We ran rev-vdW-DF2 on CsTmS2 in R-3m and found that its formation energy is -1.96 eV per atom. When PuNbO4 in C2/c is calculated with r2SCAN, the formation energy is -3.27 eV per atom.